DFT results

| formula | symmetry | system | functional | result |
|---|---|---|---|---|
| FeSc$_2$S$_4$ | Fd$\bar{3}$m | - | HSE06 | calculated lowest direct bandgap 2.26 eV |
| ScNi$_2$Si | P6$_3$/mmc | - | GGA-PBEsol | frequency of the lowest Γ-point optical mode (negative values denote imaginary frequencies) 119.1 cm⁻¹; e-ph resistivity at 300 K (I ∥ ab) 10.68 micro-ohm cm; phonon contribution to the c-axis resistivity at 300 K 33.45 micro-ohm cm; electron-phonon coupling constant λ 0.276; mean free path of electrons at 300 K 8.632 nm |
| Ba$_2$ZnO$_3$ | C2/c | mobile electrons | r²SCAN+SOC | S at carrier concentration 1e+18 cm⁻³ and T = 600 K -476 μV/K; S at carrier concentration 1e+19 cm⁻³ and T = 600 K -284 μV/K; S at carrier concentration 1e+20 cm⁻³ and T = 600 K -136 μV/K; S at carrier concentration 1e+21 cm⁻³ and T = 600 K -72 μV/K |
| Ti$_3$Zn$_2$Ga$_2$ | Cmmm | - | r²SCAN | d ln M/d ln V 3.03; bulk modulus 120 GPa |